Formula  Symmetry  Method  Remark  Result
tetragonal Bi2NBr2F  P-4m2  r2SCAN+rVV10  -  unit-cell volume (6 atoms) 128.0 Å³
Sr2Cu2TiSe5  C2/m  PBEsol  -  unit-cell volume (20 atoms) 437.5 Å³
cubic ruthenium diselenide  -  PBE+D3(BJ)  -  unit-cell volume (Z = 4) 209.3 Å³
tetragonal CdAg  I4_1/amd  HSE06  -  unit-cell volume 153.3 Å³; number of atoms in the cell 8; volume per atom 19.17 Å³
RuPt  P-3m1  PBEsol  -  unit-cell volume 57.00 Å³; number of atoms in the cell 4; volume per atom 14.25 Å³
hexagonal Pd3InSn2  P6_3/mmc  PBEsol  -  unit-cell volume 240.5 Å³; number of atoms in the cell 12
Ti2Pt2Co3Cu  Pm  r2SCAN  -  unit-cell volume (8 atoms) 105.4 Å³
cubic ordered CsCd0.5Hg0.5Cl3  Fm-3m  LDA  -  unit-cell volume 1091 Å³; number of atoms in the cell 40
tetragonal PtCu2Al3  P4/mmm  PBE  -  unit-cell volume 83.91 Å³; number of formula units Z 1; volume per atom 13.99 Å³
cubic TiTcPtAl  F-43m  r2SCAN  -  unit-cell volume 230.4 Å³; number of atoms in the cell 16
monoclinic CsHgGeSe3  C2/m  r2SCAN+rVV10  -  unit-cell volume 768.5 Å³; number of formula units Z 4
monoclinic MgBeGe2As2P2  C2  r2SCAN  -  unit-cell volume 334.4 Å³; number of atoms in the cell 16
trigonal Ge3S2Se  P-3m1  PET-OMAD-S (machine-learned potential)  -  unit-cell volume (Z = 1) 118.9 Å³
Pd4Co2Si3  Amm2  PBEsol  -  unit-cell volume (Z = 2) 230.7 Å³
hexagonal MoRu3Si4  P-6m2  PET-OMat-S (machine-learned potential)  -  unit-cell volume (Z = 1) 110.2 Å³
monoclinic Cs2HgSnSe4  C2/c  r2SCAN+rVV10  -  unit-cell volume 2272 Å³; number of formula units Z 8; volume per atom 35.50 Å³
trigonal Ba3PbSn2O9  P-3m1  PBEsol  -  unit-cell volume 218.6 Å³; number of formula units Z 1; volume per atom 14.57 Å³
cubic Pd3In  Pm-3m  PET-OMAD-S (machine-learned potential)  -  unit-cell volume 62.55 Å³; number of formula units Z 1; volume per atom 15.64 Å³
monoclinic Y2Te4O11  C2/c  r2SCAN  -  unit-cell volume 989.4 Å³; number of atoms in the cell 68
MoVS4  P-6m2  LDA  doubtful  unit-cell volume 97.76 Å³; number of atoms in the cell 6
monoclinic La4SI5  C2/m  r2SCAN+rVV10  -  unit-cell volume (Z = 2) 720.6 Å³; volume per atom 36.03 Å³
orthorhombic Al3PAs2  Cmc2_1  SevenNet-0 (machine-learned potential)  -  unit-cell volume 542.8 Å³; number of formula units Z 4
hexagonal MgRh6Ge4  P-6m2  r2SCAN  -  unit-cell volume (11 atoms) 165.6 Å³; volume per atom 15.05 Å³
monoclinic BaSr3AsSe2I  Pm  PET-OMat-S+D3(BJ) (machine-learned potential)  -  unit-cell volume 268.8 Å³; number of formula units Z 1; volume per atom 33.61 Å³